{"compound": "NiS(11-20) on top of K(110)", "method": "r²SCAN+rVV10", "work of separation [J/m²]": 1.70, "shortest distance across [Å]": 2.93, "contact potential [eV]": 3.29}
{"compound": "IrPtBaO₆", "space_group": "P312, no. 149", "method": "r2SCAN", "remark": "without LO-TO splitting", "highest zone-center phonon [cm⁻¹]": 682}
{"compound": "Xe", "space_group": "P63/mmc", "system": "at 1.5 GPa", "method": "HSE06+D3", "volume [Å³ per atom]": 51.5}
{"compound": "Zn₃Hf₃N", "space_group": "Fd-3m, no. 227", "method": "r2SCAN", "rms displacement along one axis at 298 K (Hf) [Å]": 0.063, "rms displacement along one axis at 298 K (Zn) [Å]": 0.077, "rms displacement along one axis at 298 K (N) [Å]": 0.067}
{"compound": "C₉H₇P₃", "space_group": "P-1, no. 2", "method": "LDA", "electron effective mass [electron masses]": 1.66}
{"compound": "SnGeSeS", "space_group": "P2₁/m, no. 11", "method": "r²SCAN+rVV10", "magnetic moment [μB per atom]": 0.00}
{"compound": "Na₃CrCO₇P", "space_group": "P2₁/m, no. 11", "method": "r²SCAN+U", "electrons per atom (filled shells, Cr 3d)": 4.4, "band centre from the valence band top (filled shells, Cr 3d) [eV]": -1.64, "electrons per atom (filled shells, C 2p)": 1.4, "band centre from the valence band top (filled shells, C 2p) [eV]": -8.33, "electrons per atom (filled shells, P 3p)": 1.1, "band centre from the valence band top (filled shells, P 3p) [eV]": -7.52}
{"compound": "CuPt₂Li₆", "space_group": "R-3m, no. 166", "method": "r2SCAN", "reflectance (450 nm) [%]": 55, "reflectance (550 nm) [%]": 49, "reflectance (633 nm) [%]": 45, "reflectance (650 nm) [%]": 46}
{"compound": "Fe₂MnSi₃", "space_group": "Cmmm, no. 65", "method": "HSE06", "remark": "doubtful", "bulk modulus [GPa]": 85}
{"compound": "HfSc", "space_group": "Pmmn, no. 59", "method": "r2SCAN", "absorption of a small sphere in water (400 to 700 nm) [μm²/μm³]": 13, "absorption of a small sphere in water (700 to 1350 nm) [μm²/μm³]": 6.0}
{"compound": "SnCs", "space_group": "P-43n, no. 218", "method": "r2SCAN", "vibrational free energy (50 K) [meV/atom]": 9, "vibrational free energy (100 K) [meV/atom]": -4, "vibrational free energy (200 K) [meV/atom]": -46, "vibrational free energy (298 K) [meV/atom]": -100, "vibrational free energy (600 K) [meV/atom]": -310, "vibrational free energy (1000 K) [meV/atom]": -649}
{"compound": "Bi₈SiF₆", "space_group": "P422, no. 89", "method": "HSE06", "calculated least direct gap [eV]": 0.80}